Calculated properties

| crystal | symmetry | system | functional | remark | result |
|---|---|---|---|---|---|
| orthorhombic V₂Bi₂₄O₄₁ | P222 | - | r2SCAN meta-GGA | - | E_above_hull 0.0 meV atom⁻¹; crystal binding energy relative to isolated atoms 4.14 eV/atom; density 8.81 g/cm^3; formation energy per atom including spin-orbit coupling -1.293 eV/atom |
| monolayer BiOI on Pb(111) | - | - | r2SCAN+rVV10 | - | Wad (unrelaxed) 0.315 J m⁻²; interlayer distance 3.60 Å; work function Φ of the contact 3.81 eV; change in vacuum level upon adsorption of the 2D material 0.480 eV |
| CuSnSb | F-43m | - | DFT-LDA | without LO-TO splitting | top zone-centre optical mode 115 cm^-1 |
| orthorhombic In₂ScS₄ | Imma | - | r2SCAN meta-GGA | - | atomic volume 23.3 Å^3/atom |
| orthorhombic Sn₂Au | Pbca | (010) surface plane, Sn termination above Au | r2SCAN meta-GGA | - | E_vac − EF 4.35 eV |
| tetragonal BeCd₃S₄ | I4̄2m | - | r2SCAN meta-GGA | - | avg. on-site spring constant k of Cd 98 N/m; avg. on-site spring constant k of Be 112 N/m; avg. on-site spring constant k of S 138 N/m |
| tetragonal Al₆RhBa | P4/mmm | - | r2SCAN meta-GGA | - | Im ε_inter at ħω = 0.5 eV 51; Im ε_inter at ħω = 0.75 eV 41; Im ε_inter at ħω = 1 eV 40; Im ε_inter at ħω = 1.25 eV 24; Im ε_inter at ħω = 1.5 eV 18; Im ε_inter at ħω = 2 eV 16 |
| monoclinic Pt₈Ni₂Co | C2/m | - | r2SCAN meta-GGA | - | Co 3d partial density of states at the Fermi level per eV per Co atom 0.80; Ni 3d partial density of states at the Fermi level per eV per Ni atom 1.11; Pt 5d partial density of states at the Fermi level per eV per Pt atom 0.80 |
| GaSbO4 | P21/c | at 600 K | r2SCAN meta-GGA | - | κph ∥ a 8.6 W m⁻¹ K⁻¹; κ_lat (b axis) 7.6 W m⁻¹ K⁻¹; lattice thermal conductivity along the c axis 9.6 W m⁻¹ K⁻¹ |
| trigonal CdBa₃Sb₂O₉ | P3̄m1 | - | r2SCAN meta-GGA | - | atomic volume 14.5 Å^3/atom |
| rhombohedral Na₃ThC₄O₁₂ | R32 | - | r2SCAN meta-GGA | - | nearest-neighbour bond length d(C–O) 1.25 Å; nearest-neighbour bond length d(Na–O) 2.31 Å; nearest-neighbour bond length d(Th–O) 2.40 Å |
| FeNi3S4 | P-43m | +3% biaxial strain in the (001) plane, other dimensions held | DFT (PBEsol) | - | avg. NN distance rNN 2.166 Å; shortest center-to-vertex distance in the Fe coordination polyhedron 2.145 Å; distance from Fe to its farthest first-shell neighbor 2.145 Å |
| tetragonal BaMo₄O₁₆P₂ | I4̄2m | nitrogen-for-oxygen substitution, Wyckoff site 8i, x = 0.13, y = 0.13, z = 0.59 | HSE06 hybrid DFT | - | donor level (+1/0) above Ev 0.76 eV; donor level (+1/0) below Ec 2.45 eV; acceptor level (0/−1) above Ev 1.73 eV; acceptor level (0/−1) below Ec 1.48 eV |
| Na3Ce2VSe6 | C2/m | - | HSE06 hybrid DFT | - | computed smallest direct band-gap energy Eg,dir 1.79 eV |
| trigonal In₂Se₃ | P3̄m1 | - | r2SCAN+rVV10 | has imaginary modes; may be too low, without LO-TO splitting | maximum phonon frequency 211 cm^-1 |
| tetragonal CoSrGe₃ | I4mm | - | r2SCAN meta-GGA | - | Sr 4d partial density of states at the Fermi level per eV per Sr atom 0.19; Co 3d partial density of states at the Fermi level per eV per Co atom 0.81; Ge 4s partial density of states at the Fermi level per eV per Ge atom 0.042; Ge 4p partial density of states at the Fermi level per eV per Ge atom 0.23 |